Compound	Space group	Method	Remark	Result
Sn6SiO8	#4	r2SCAN	-	unit cell volume (Z = 2) 569.4 Å³; volume per atom 18.98 Å³
PbCa4O5	#79	PBEsol	-	cell volume 288.6 Å³; number of atoms in the cell 20; volume per atom 14.43 Å³
Sc4InGaN6	C2/m	PBEsol	-	unit cell volume 267.0 Å³; number of atoms in the cell 24
NiCo3Si8	#221	PBEsol	-	volume of the unit cell (12 atoms) 150.9 Å³; volume per atom 12.57 Å³
ReGe2	#12	PBEsol	-	unit cell volume (12 atoms) 190.1 Å³; volume per atom 15.84 Å³
Li2CaSiSTe3	#8	r2SCAN	-	cell volume V 428.5 Å³; number of atoms in the cell 16
InAc3	#194	r2SCAN	-	unit-cell volume 308.7 Å³; number of atoms in the cell 8
rock-salt YBi	Fm-3m	r2SCAN	-	cell volume V (8 atoms) 252.7 Å³
Cu2SiO3	#36	rVV10	-	unit-cell volume (24 atoms) 319.0 Å³
Na2PHS4	#31	r2SCAN+rVV10	-	cell volume V (Z = 2) 364.3 Å³
TiGeSb	P4/nmm	r2SCAN	-	unit cell volume 112.9 Å³; number of atoms in the cell 6; volume per atom 18.82 Å³
V5Mo6Mn	Immm	r2SCAN	-	volume of the unit cell 338.6 Å³; number of atoms in the cell 24; volume per atom 14.11 Å³
Ga2Ru3Mo3	#160	r2SCAN+SOC	-	unit-cell volume (hexagonal axes, Z = 3) 346.2 Å³; volume per atom 14.42 Å³
Co2ScHf3	#42	CHGNet 0.3.0 (machine-learned potential)	-	cell volume 430.4 Å³; number of formula units Z 4; volume per atom 17.94 Å³
SrPtAl	P-62m	HSE06	-	unit cell volume 196.8 Å³; number of formula units Z 3; volume per atom 21.87 Å³
vacancy-ordered double perovskite Cs2PtCl6	Fm-3m	PBE	-	cell volume V 1180 Å³; number of formula units Z 4
Ru2CoZrB	#123	r2SCAN	-	volume of the conventional unit cell 65.85 Å³; number of formula units Z 1; volume per atom 13.17 Å³
AlFe6V	#123	r2SCAN	-	volume of the unit cell (Z = 1) 96.96 Å³
Ti2SiC MAX phase	-	PBEsol	-	unit cell volume 100.9 Å³; number of formula units Z 2
Zr6CN5	P-3m1	PBEsol	-	volume of the unit cell (Z = 1) 143.5 Å³
HfTiO4	Pmn21	PBEsol	-	conventional cell volume 222.3 Å³; number of atoms in the cell 12
Ni3Fe2Mn	#10	PET-OMat-S (machine-learned potential)	-	unit cell volume 68.46 Å³; number of formula units Z 1
In2GaAlN4	Ama2	PBE	-	unit cell volume (32 atoms) 431.3 Å³
CuLiIBr	#156	r2SCAN	-	unit-cell volume 106.9 Å³; number of atoms in the cell 4
Al3Mn	#136	r2SCAN	-	volume of the conventional unit cell (Z = 4) 260.0 Å³; volume per atom 16.25 Å³
NaCl-type strontium telluride	-	PBE	-	volume of the unit cell (8 atoms) 304.1 Å³; volume per atom 38.01 Å³
AmRbCl6	#12	r2SCAN+rVV10	-	volume of the unit cell (16 atoms) 477.1 Å³
CoIr	#194	PBE	not the ground state	volume of the conventional unit cell 51.70 Å³; number of atoms in the cell 4; volume per atom 12.93 Å³
KGe2N3	#36	r2SCAN	-	conventional cell volume (Z = 4) 313.2 Å³; volume per atom 13.05 Å³
gallium nitride (GaN)	-	r2SCANh	-	volume of the unit cell (Z = 2) 45.12 Å³
α-VIr	Cmmm	HSE12s	-	cell volume V (Z = 4) 106.7 Å³
Ti2ZrPb3O9	#6	LDA	-	unit cell volume 191.0 Å³; number of formula units Z 1; volume per atom 12.74 Å³